First-principles data

crystal  symmetry  method  remark  result  measured
CeAg2Sc2S6  C2/m  r²SCAN  -  energy above hull 42 meV/atom; cohesive energy 4.79 eV/atom; density 4.35 g/cm³  -
KScNpCl6  C2/c  r2SCAN+U  -  energy above hull 51 meV/atom; density 3.15 g/cm³  -
BaCdP  C2/m  r2SCAN+rVV10  -  energy above hull 39 meV/atom; cohesive energy 3.25 eV/atom; density 5.33 g/cm³  -
YVPt2Sn2  Pmn2_1  r²SCAN  -  energy above hull 37 meV/atom; cohesive energy 5.25 eV/atom; density 9.98 g/cm³; formation energy with spin-orbit coupling -0.797 eV/atom  -
KSrPO4  Pnma  r²SCAN  -  energy above hull 0.0 meV/atom; cohesive energy 5.39 eV/atom; density 3.75 g/cm³  -
ZrBr4  C2/c  r2SCAN+rVV10  -  energy above hull 0.0 meV/atom; cohesive energy 3.96 eV/atom; density 4.25 g/cm³  ZrBr4 (Pa-3): cohesive energy 3.75 eV per atom (heats of formation); ZrBr4 (phase not stated): density 3.98 g/cm³ (cubic)
Rb3LaSm2Te6  C2/m  r2SCAN+rVV10  4f levels left out  energy above hull 2 meV/atom; density 5.22 g/cm³  -
BiCdI  P21/m  r2SCAN+rVV10  -  energy above hull 41 meV/atom; cohesive energy 2.09 eV/atom; density 6.96 g/cm³; formation energy with spin-orbit coupling -0.291 eV/atom  -
SrLaMnRuO6  Pc  r2SCAN+U  -  energy above hull 0.0 meV/atom; density 6.30 g/cm³  -
Tl2PaI2Cl4  C2/m  r2SCAN+rVV10  -  energy above hull 61 meV/atom; cohesive energy 3.73 eV/atom; density 5.28 g/cm³; formation energy with spin-orbit coupling -1.491 eV/atom  -
Rb3MoO3F3  R3  r²SCAN  -  energy above hull 0.0 meV/atom; cohesive energy 4.56 eV/atom; density 4.00 g/cm³  -
SnI3Cl  P2_1  r2SCAN+rVV10  -  energy above hull 24 meV/atom; cohesive energy 2.40 eV/atom; density 4.08 g/cm³; formation energy with spin-orbit coupling -0.570 eV/atom  -